Simulation summary

Pt<sub>2</sub>RhAl (Cmmm) by r²SCAN → Im ε<sub>inter</sub> at ħω = 3 eV 14, Im ε<sub>inter</sub> at ħω = 5 eV 7.1
Fe<sub>7</sub>PtN<sub>2</sub> (Fm-3m) by r²SCAN → Im ε<sub>inter</sub> at ħω = 0.5 eV 47, Im ε<sub>inter</sub> at ħω = 0.75 eV 45, Im ε<sub>inter</sub> at ħω = 1 eV 41, Im ε<sub>inter</sub> at ħω = 1.25 eV 28, Im ε<sub>inter</sub> at ħω = 1.5 eV 21, Im ε<sub>inter</sub> at ħω = 2 eV 20
Ca<sub>3</sub>HfNb<sub>3</sub>N<sub>8</sub> (R-3m) by r²SCAN → Im ε<sub>inter</sub> at ħω = 0.5 eV 5.5, Im ε<sub>inter</sub> at ħω = 0.75 eV 1.0, Im ε<sub>inter</sub> at ħω = 1 eV 0.50, Im ε<sub>inter</sub> at ħω = 1.25 eV 1.5, Im ε<sub>inter</sub> at ħω = 1.5 eV 0.61, Im ε<sub>inter</sub> at ħω = 2 eV 0.96
LaCo2Si (P63/mmc) by r²SCAN → Im ε<sub>inter</sub> at ħω = 3 eV 10, Im ε<sub>inter</sub> at ħω = 5 eV 6.3
ScCo<sub>2</sub>RuB (P4/mmm) by r²SCAN → Im ε<sub>inter</sub> at ħω = 0.5 eV 20, Im ε<sub>inter</sub> at ħω = 0.75 eV 20, Im ε<sub>inter</sub> at ħω = 1 eV 25, Im ε<sub>inter</sub> at ħω = 1.25 eV 30, Im ε<sub>inter</sub> at ħω = 1.5 eV 26, Im ε<sub>inter</sub> at ħω = 2 eV 25
Mg<sub>2</sub>NbIr<sub>3</sub> (Cmmm) by r²SCAN → Im ε<sub>inter</sub> at ħω = 0.5 eV 62, Im ε<sub>inter</sub> at ħω = 0.75 eV 42, Im ε<sub>inter</sub> at ħω = 1 eV 38, Im ε<sub>inter</sub> at ħω = 1.25 eV 32, Im ε<sub>inter</sub> at ħω = 1.5 eV 27, Im ε<sub>inter</sub> at ħω = 2 eV 20
AgSn<sub>2</sub>GeSe<sub>4</sub> (P2/m) by r²SCAN → Im ε<sub>inter</sub> at ħω = 3 eV 19, Im ε<sub>inter</sub> at ħω = 5 eV 5.6
HfTi2C3 (Immm) by r²SCAN → Im ε<sub>inter</sub> at ħω = 3 eV 15, Im ε<sub>inter</sub> at ħω = 5 eV 10
Tb<sub>4</sub>Co<sub>3</sub>Ga<sub>16</sub> (P4/mmm) by r²SCAN → Im ε<sub>inter</sub> at ħω = 0.5 eV 33, Im ε<sub>inter</sub> at ħω = 0.75 eV 31, Im ε<sub>inter</sub> at ħω = 1 eV 43, Im ε<sub>inter</sub> at ħω = 1.25 eV 37, Im ε<sub>inter</sub> at ħω = 1.5 eV 36, Im ε<sub>inter</sub> at ħω = 2 eV 30
ScGaTe<sub>2</sub> (R-3m) by r2SCAN+rVV10 → Im ε<sub>inter</sub> at ħω = 0.5 eV 0.04, Im ε<sub>inter</sub> at ħω = 0.75 eV 0.35, Im ε<sub>inter</sub> at ħω = 1 eV 0.64, Im ε<sub>inter</sub> at ħω = 1.25 eV 1.4, Im ε<sub>inter</sub> at ħω = 1.5 eV 3.7, Im ε<sub>inter</sub> at ħω = 2 eV 13
Li<sub>2</sub>Sr<sub>3</sub>In (P-3m1) by r²SCAN → Im ε<sub>inter</sub> at ħω = 3 eV 3.9, Im ε<sub>inter</sub> at ħω = 5 eV 1.8
Pd4AuIn3 (P4/mmm) by r²SCAN → Im ε<sub>inter</sub> at ħω = 0.5 eV 85, Im ε<sub>inter</sub> at ħω = 0.75 eV 26, Im ε<sub>inter</sub> at ħω = 1 eV 12, Im ε<sub>inter</sub> at ħω = 1.25 eV 6.0, Im ε<sub>inter</sub> at ħω = 1.5 eV 3.8, Im ε<sub>inter</sub> at ħω = 2 eV 5.3
Y<sub>6</sub>Se<sub>5</sub>S (C2/m) by r²SCAN → Im ε<sub>inter</sub> at ħω = 3 eV 2.0, Im ε<sub>inter</sub> at ħω = 5 eV 6.3
Y<sub>2</sub>PtAu (Amm2) by r²SCAN → Im ε<sub>inter</sub> at ħω = 0.5 eV 54, Im ε<sub>inter</sub> at ħω = 0.75 eV 58, Im ε<sub>inter</sub> at ħω = 1 eV 37, Im ε<sub>inter</sub> at ħω = 1.25 eV 28, Im ε<sub>inter</sub> at ħω = 1.5 eV 15, Im ε<sub>inter</sub> at ħω = 2 eV 9.8
PdCuZn<sub>2</sub> (Pmmn) by r²SCAN → Im ε<sub>inter</sub> at ħω = 0.5 eV 22, Im ε<sub>inter</sub> at ħω = 0.75 eV 18, Im ε<sub>inter</sub> at ħω = 1 eV 27, Im ε<sub>inter</sub> at ħω = 1.25 eV 11, Im ε<sub>inter</sub> at ħω = 1.5 eV 7.1, Im ε<sub>inter</sub> at ħω = 2 eV 6.0
MgZr2As2 (P4/mbm) by r²SCAN → Im ε<sub>inter</sub> at ħω = 3 eV 16, Im ε<sub>inter</sub> at ħω = 5 eV 13
Zn<sub>2</sub>GaAl<sub>6</sub> (C2/m) by r²SCAN → Im ε<sub>inter</sub> at ħω = 0.5 eV 246, Im ε<sub>inter</sub> at ħω = 0.75 eV 145, Im ε<sub>inter</sub> at ħω = 1 eV 93, Im ε<sub>inter</sub> at ħω = 1.25 eV 61, Im ε<sub>inter</sub> at ħω = 1.5 eV 46, Im ε<sub>inter</sub> at ħω = 2 eV 19
Sr<sub>3</sub>In<sub>2</sub>Si<sub>4</sub> (C2/m) by r²SCAN → Im ε<sub>inter</sub> at ħω = 0.5 eV 15, Im ε<sub>inter</sub> at ħω = 0.75 eV 8.0, Im ε<sub>inter</sub> at ħω = 1 eV 7.2, Im ε<sub>inter</sub> at ħω = 1.25 eV 14, Im ε<sub>inter</sub> at ħω = 1.5 eV 18, Im ε<sub>inter</sub> at ħω = 2 eV 18
La6As2TeSe3 (C2/m) by r2SCAN+rVV10 → Im ε<sub>inter</sub> at ħω = 0.5 eV 21, Im ε<sub>inter</sub> at ħω = 0.75 eV 4.7, Im ε<sub>inter</sub> at ħω = 1 eV 2.0, Im ε<sub>inter</sub> at ħω = 1.25 eV 1.2, Im ε<sub>inter</sub> at ħω = 1.5 eV 1.1, Im ε<sub>inter</sub> at ħω = 2 eV 1.6
Y<sub>4</sub>MgPdZn<sub>2</sub> (R-3m) by r²SCAN → Im ε<sub>inter</sub> at ħω = 3 eV 9.2, Im ε<sub>inter</sub> at ħω = 5 eV 7.0
Mo<sub>2</sub>Te<sub>3</sub>Se (Pm) by r2SCAN+rVV10 → Im ε<sub>inter</sub> at ħω = 3 eV 15, Im ε<sub>inter</sub> at ħω = 5 eV 11
Ba<sub>5</sub>SnI<sub>4</sub> (I4/m) by r2SCAN+rVV10 → Im ε<sub>inter</sub> at ħω = 0.5 eV 7.9, Im ε<sub>inter</sub> at ħω = 0.75 eV 2.4, Im ε<sub>inter</sub> at ħω = 1 eV 1.9, Im ε<sub>inter</sub> at ħω = 1.25 eV 4.0, Im ε<sub>inter</sub> at ħω = 1.5 eV 5.3, Im ε<sub>inter</sub> at ħω = 2 eV 4.5
SrPdPt<sub>2</sub>Ge<sub>2</sub> (P-3m1) by r²SCAN → Im ε<sub>inter</sub> at ħω = 3 eV 8.8, Im ε<sub>inter</sub> at ħω = 5 eV 6.5
Zr<sub>2</sub>AuZn (Amm2) by r²SCAN → Im ε<sub>inter</sub> at ħω = 0.5 eV 64, Im ε<sub>inter</sub> at ħω = 0.75 eV 53, Im ε<sub>inter</sub> at ħω = 1 eV 35, Im ε<sub>inter</sub> at ħω = 1.25 eV 23, Im ε<sub>inter</sub> at ħω = 1.5 eV 22, Im ε<sub>inter</sub> at ħω = 2 eV 14